DFT-r2SCAN run on monoclinic Rb3NpF7 (space group Cm) finished: magnetic moment = 0.00 μB per formula unit